Simulation summary

r2SCAN+rVV10 run on NbKO2 (No. 194) finished: net moment per formula unit = 0.00 μB
r2SCAN run on Zn4MoO7 (R3) finished: net moment per formula unit = 0.00 μB
r2SCAN run on Co2Al (Cmcm) finished: net moment per formula unit = 2.86 μB
r2SCAN run on NiPbSr3O6 (No. 167) finished: net moment per formula unit = 0.00 μB
r2SCAN+rVV10 run on TiCe2Tl2S6 (No. 12) finished: net moment per formula unit = 0.00 μB
PBE+U run on TiEuB3 (No. 11) finished: net moment per formula unit = 0.00 μB
r2SCAN run on Ba3CdRe2O9 (P-3m1) finished: net moment per formula unit = 0.00 μB
r2SCAN+rVV10 run on Sr3SbAs2 (No. 189) finished: net moment per formula unit = 0.00 μB
r2SCAN run on Al2MgSiN4 (No. 31) finished: net moment per formula unit = 0.00 μB
r2SCAN run on Al2Ca2Ge2Te (No. 166) finished: net moment per formula unit = 0.00 μB
PBEsol run on TiCo2Nb (No. 225) finished: net moment per formula unit = 2.53 μB
HSE06 run on AuCa3Na2Sb3 (No. 38) finished: net moment per formula unit = 0.00 μB
r2SCAN run on Ra2Cu3O4Br2 (I4/mmm) finished: net moment per formula unit = 0.89 μB
PBE run on Rb4CuPBr3 (P-6m2) finished: net moment per formula unit = 0.10 μB
r2SCAN run on Nb2DyRb3O8 (No. 164) (remark: 4f moments left out) finished: net moment per formula unit = 0.00 μB
PBEsol run on CaSnS3 (R-3) finished: net moment per formula unit = 0.00 μB
PBEsol run on AlFe2ScO6 (No. 123) (remark: another spin order may be lower) finished: net moment per formula unit = 4.77 μB
r2SCAN+rVV10 run on NaGdS2 (sodium gadolinium sulfide) (No. 166) finished: net moment per formula unit = 0.00 μB
LDA run on MnIr2Ga (Fm-3m) (remark: other calculations of this phase find no net moment) finished: net moment per formula unit = 4.02 μB
r2SCAN run on SnCdF4 (No. 15) finished: net moment per formula unit = 0.00 μB
r2SCAN+rVV10 run on Co2Se (No. 63) finished: net moment per formula unit = 3.2 μB
r2SCAN run on ZnMnS2 (No. 115) finished: net moment per formula unit = 0.00 μB
r2SCAN run on Fe6BP (No. 5) finished: net moment per formula unit = 14.47 μB
LDA run on VTiZrSe6 (No. 8) (remark: another spin order may be lower) finished: net moment per formula unit = 1.15 μB